Simulation summary

compound & space group & system & method & result \\
\hline
AgSnO(PO4) & C2/c & F on O's site, site 4e at 0 0.08 0.25, in equilibrium with the phases into which the crystal would decompose & r2SCAN with HSE06 band edges & charge-state +1 formation energy (EF at the VB maximum) -0.69 eV; charge-state -1 formation energy (EF at the VB maximum) 4.81 eV \\
alpha-magnesium arsenide & - & interstitial Li atom, under the most favorable growth conditions for the defect & r2SCAN with HSE06 band edges & charge-state +1 formation energy (EF at the VB maximum) -1.48 eV; charge-state 0 formation energy (EF at the VB maximum) 0.54 eV \\